{"compound": "Ni3Al (trinickel aluminide)", "space_group": "Pmmn, #59", "method": "r²SCAN", "Drude plasma frequency [eV]": 2.99, "Fermi-surface rms average of v_F [×10⁵ m/s]": 2.02, "ρ_0λ product [×10⁻¹⁶ Ω m²]": 12.8, "ω_p,min [eV]": 2.60, "ħω_p (max) [eV]": 3.29, "ρλ product along the best axis [×10⁻¹⁶ Ω m²]": 11.3}
{"compound": "TiVO3", "space_group": "R-3, #148", "method": "r2SCAN+U", "B/G": 2.13, "longitudinal wave speed c_L [km/s]": 8.15, "transverse sound velocity [km/s]": 4.38, "Debye velocity [km/s]": 4.89, "θ_D [K]": 665, "κ_min [W/m-K]": 2.0}
{"compound": "Ba2N (dibarium nitride)", "space_group": "R-3m, #166", "method": "r2SCAN+D3(BJ)", "remark": "doubtful: it includes the strain energy of another functional's geometry", "enthalpy of formation [eV atom⁻¹]": -0.66}
{"compound": "Y3PtIn3Sn2", "space_group": "P-62m, #189", "method": "r²SCAN", "density of electronic states at ε_F [per eV per atom]": 0.49}
{"compound": "HfS2", "space_group": "Fd-3m", "system": "Ta on Hf's site, in the growth that favours it most", "method": "r2SCAN with HSE06 band edges", "remark": "further charges may be stable", "midgap formation energy [eV]": -0.17}
{"compound": "Sb2Te3", "space_group": "C2/m", "system": "(001) surface, ending in 2 Te over Sb, from the bulk band edges", "method": "HSE06", "CBM depth below vacuum [eV]": 4.47}
{"compound": "C15H16ClN3O4", "space_group": "P-1", "method": "r2SCAN+rVV10", "calculated VBM–CBM gap [eV]": 2.80}
{"compound": "RbKHgF6", "space_group": "P3m1, #156", "method": "r²SCAN", "Weiss constant θ [K]": -53}
{"compound": "Mn2I3Cl", "space_group": "C2/m, #12", "method": "r2SCAN+U+rVV10", "V_zz(Cl) [×10²¹ V/m²]": -4.56, "EFG asymmetry parameter η at the Cl site": 0.41, "magnitude of e²qQ/h at the Cl site [MHz]": 9.01, "highest Cl NQR frequency [MHz]": 4.62}
{"compound": "Ta(110) on a lithium niobate-structured LiTaO3(11−20) substrate", "method": "r2SCAN+rVV10", "remark": "this method failed a lab check: a work of adhesion's change between two substrates", "Young–Dupré contact angle [°]": 96.5}
{"compound": "InAl2As2Sb", "space_group": "P3m1, #156", "method": "PBEsol+D3(BJ)", "speed of sound (shear waves, polycrystal) [km/s]": 2.556, "Debye temperature Θ_D from the average sound velocity [K]": 287.5}
{"compound": "Hf2TiS6", "space_group": "C2/m", "system": "F on S's site, site 4i at 0.37 0 0.98, in the growth that favours it most", "method": "r2SCAN+rVV10 with HSE06 band edges", "remark": "further charges may be stable", "midgap formation energy [eV]": 0.48}
{"compound": "Sr6MgHf(BO3)6", "space_group": "R-3, #148", "method": "r2SCAN+U, at the ground state's structure", "estimated depth of the Ce³⁺ 5d level below the conduction band edge [eV]": 1.21}
{"compound": "Y3IrPt2Zn3", "space_group": "P-62m, #189", "method": "r²SCAN", "elastic constant C11 [GPa]": 156, "elastic constant C12 [GPa]": 88.0, "elastic constant C13 [GPa]": 95.6, "elastic constant C33 [GPa]": 146, "elastic constant C44 [GPa]": 44.2}
{"compound": "Ti2Pd3Cu4", "space_group": "C2/m, #12", "method": "r²SCAN", "distance between the nearest titanium and palladium atoms [Å]": 2.55, "shortest Cu–Cu bond length [Å]": 2.58}
{"compound": "Sn2TeS6", "space_group": "P-31m, #162", "system": "freestanding sheet, 1-layer", "method": "HSE06+D3", "cleavage energy E_cl [J m⁻²]": 0.21}
{"compound": "YSc(BO3)2", "space_group": "R-3, #148", "method": "r²SCAN", "clamped-ion dielectric permittivity ε(∞)": 3.39, "frequency of the lowest Γ-point optical mode [cm⁻¹]": 135, "highest optical phonon frequency for q → 0 including the nonanalytic term [cm⁻¹]": 1380}
{"compound": "R3c BiAlO3(11-20) on I-42d CuGaS2(110)", "method": "r2SCAN+rVV10 with HSE06 band edges", "valence-band offset (BiAlO3 minus CuGaS2) [eV]": -2.14, "conduction-band offset (BiAlO3 minus CuGaS2) [eV]": -0.639}
{"compound": "Rh8SnSb2", "space_group": "Immm, #71", "method": "r²SCAN", "CIE L*": 85, "CIELAB a*": 2, "CIE b*": 3, "chroma (C*_ab)": 3}
{"compound": "Ba2CuAl4Si3", "space_group": "P-4m2, #115", "method": "r²SCAN", "interband contribution to ε_2 at 0.5 eV": 64, "interband contribution to ε_2 at 0.75 eV": 33, "interband contribution to ε_2 at 1 eV": 30, "interband contribution to ε_2 at 1.25 eV": 26, "interband contribution to ε_2 at 1.5 eV": 24, "interband contribution to ε_2 at 2 eV": 20}
{"compound": "HfZrSeO5", "space_group": "Pm, #6", "system": "-1.5% [010] uniaxial strain, lateral dimensions fixed", "method": "r2SCAN+D3(BJ)", "remark": "doubtful", "reciprocal of the direction-averaged inverse hole effective mass [mₑ]": 0.575}
{"compound": "Ba2AgAl7", "space_group": "P-4m2, #115", "method": "r²SCAN", "distance between the nearest silver and aluminum atoms [Å]": 2.70, "shortest Al–Al bond length [Å]": 2.70, "distance between the nearest barium and aluminum atoms [Å]": 3.48}
{"compound": "NaO2Cl", "space_group": "C2/c, #15", "method": "HSE06", "remark": "without LO-TO splitting", "highest optical phonon frequency at Γ [cm⁻¹]": 891}
{"compound": "La12RuIr6", "space_group": "R-3, #148", "system": "(11-20) slab", "method": "r²SCAN", "E_surf [J m⁻²]": 0.83}